With r²SCAN, we obtain for trigonal Ir$_{2}$BiO$_{6}$ (P$\bar{3}$1m) an effective hole mass parallel to the ab plane of 3.0 m_0 and a hole effective mass along the c axis of 0.23 m_0.
With r²SCAN, we obtain for CaMg2N2 (P-3m1) an effective hole mass parallel to the ab plane of 2.0 m_0 and a hole effective mass along the c axis of 0.68 m_0.
Calculations on monoclinic TiTl$_{2}$I$_{4}$Br$_{2}$ (C2/m) with r²SCAN+rVV10 yield a m$_{h}$* along b of 0.51 m_0, a hole effective mass along the c axis of 0.80 m_0 and a hole effective mass perpendicular to the bc plane of 11 m_0.
Calculations on monoclinic ZrIn$_{3}$Cl$_{7}$ (Cm) with r²SCAN+rVV10 yield a m$_{h}$* along b of 0.34 m_0, an effective mass of holes at 14° to the c-axis of 0.91 m_0 and a hole eff. mass (14° from bc-plane normal) of 1.7 m_0.